Simulation summary

At the DFT-r2SCAN level, fluorite-type SrBr2 shows a cell volume V (Z = 4) of 406.9 Å³ and a volume per atom of 33.91 Å³.
At the DFT-HSE06 level, AlAg2 in Cmc21 shows a cell volume V (12 atoms) of 206.6 Å³.
At the DFT-PBE level, In4Al4As3PSb4 in R3m shows a cell volume V (hexagonal axes, 48 atoms) of 1414 Å³ and a volume per atom of 29.47 Å³.
According to DFT-r2SCAN, FeY3Sb in Pm-3m has a cell volume V of 131.0 Å³ and a number of atoms in the cell of 5.
According to PET-OMat-S (machine-learned potential), W5Nb2 in C2/m has a cell volume V of 233.6 Å³ and a number of atoms in the cell of 14.
At the DFT-HSE06 level, NbNi3 in Pm-3m shows a cell volume V (Z = 1) of 48.33 Å³ and a volume per atom of 12.08 Å³.
At the PET-OMAD-S (machine-learned potential) level, Au2Ir2RhRu3Mg8 in Pm shows a cell volume V (16 atoms) of 240.9 Å³.
At the DFT-r2SCAN level, BeZrHf2N in Cmcm shows a cell volume V (Z = 4) of 312.4 Å³.